Crystal, Space group, Method, Result
MoPt2, Immm, PBEsol + SOC, superconducting gap 0.090 meV; gap spread 190 %; London penetration depth 42 nm; coherence length 870 nm; Sommerfeld coefficient with phonon enhancement 6.3 mJ/(K² mol of formula units); states of both spins at Fermi level 0.62 per eV per atom
LaZn5, P6/mmm, DFT (r2SCAN), superconducting gap 0.18 meV; gap spread 82 %; London penetration depth 57 nm; coherence length 450 nm; Sommerfeld coefficient with phonon enhancement 7.9 mJ/(K² mol of formula units); states of both spins at Fermi level 0.36 per eV per atom
Zr7P4, C2/m, DFT-PBEsol, superconducting gap 0.034 meV; London penetration depth 110 nm; coherence length 980 nm; Sommerfeld coefficient with phonon enhancement 21 mJ/(K² mol of formula units); states of both spins at Fermi level 0.59 per eV per atom; plasma energy 2.0 eV
TiNb5Ir2, P-4m2, PBEsol + SOC, superconducting gap 0.015 meV; London penetration depth 57 nm; coherence length 4300 nm; Sommerfeld coefficient with phonon enhancement 14 mJ/(K² mol of formula units); states of both spins at Fermi level 0.57 per eV per atom; plasma energy 4.0 eV